Calculated properties

## Ge$_2$SeTe, sheet, -1.5% biaxial strain in its plane
vdW-DF-cx results
remark: doubtful
ionization energy: 4.2 eV

## CuPt-ordered GaInAs$_2$(01$\bar{1}$8) surface (R3m, #160), top layer InGaAs, then As, from the bulk band edges
HSE06 results
surface ionization energy: 5.0 eV

## weberite-type NbGd$_3$O$_7$(110) surface (C222$_1$, #20), top layer O, then O, O and O, from the bulk band edges
r2SCAN results
surface ionization energy: 6.7 eV

## orthorhombic Ir$_2$Ba$_5$O$_{10}$(010) surface (C222$_1$, #20), top layer Ba (out of Ba$_3$Ir$_2$), then O, 4 O, Ba$_2$Ir$_2$ (out of Ba$_3$Ir$_2$) and 2 O, from the bulk band edges
r2SCAN results
surface ionization energy: 2.8 eV

## triclinic Ta$_2$N$_3$F(11$\bar{1}$) surface (P$\bar{1}$, #2)
r2SCAN results
surface ionization energy: 7.1 eV

## Bi2O2Se (I4/mmm), (101) surface, ending in Bi over O, from the bulk band edges
r2SCAN results
surface ionization energy: 4.3 eV
experiment: Bi2O2Se (I4/mmm): surface ionisation energy = 5.1 eV (n-type, valence band level)

## monoclinic TiLi$_2$Se$_3$(131) surface (C2/m, #12)
r2SCAN+rVV10 results
surface ionization energy: 5.8 eV

## RbBrF6 (R-3m), (11-20) surface, 7.8 Å film
HSE06 results
surface ionization energy: 9.1 eV

## triclinic Pb$_2$K$_6$O$_5$(101) surface (P$\bar{1}$, #2), top layer KPbO, then O, from the bulk band edges
r2SCAN results
surface ionization energy: 3.7 eV

## ilmenite MnCoO$_3$(0001) surface, top layer Co, then 3 O, from the bulk band edges
HSE06 results
surface ionization energy: 5.7 eV

## monoclinic RhY$_2$SrO$_6$(11$\bar{1}$) surface (P2$_1$/c, #14), top layer O, then Y$_2$O and O, from the bulk band edges
r2SCAN results
surface ionization energy: 3.2 eV

## FeTiTaO6 (P42nm), (110) surface
r2SCAN+U results
surface ionization energy: 7.6 eV

## orthorhombic Zr$_2$SrO$_5$(100) surface (Pnma, #62)
r2SCAN results
surface ionization energy: 5.2 eV

## tetragonal AlInCu$_2$Te$_4$(100) surface (I$\bar{4}$, #82), 15.2 Å film
PBEsol results
surface ionization energy: 4.7 eV

## trigonal ZnMgSe$_2$(10$\bar{1}$0) surface (P3m1, #156), top layer MgSe, then ZnSe, from the bulk band edges
HSE06 results
surface ionization energy: 6.2 eV

## monoclinic Ba$_6$TeSe$_2$S$_3$(100) surface (C2/m, #12), top layer BaSeS, then Ba, from the bulk band edges
r2SCAN+rVV10 results
surface ionization energy: 4.3 eV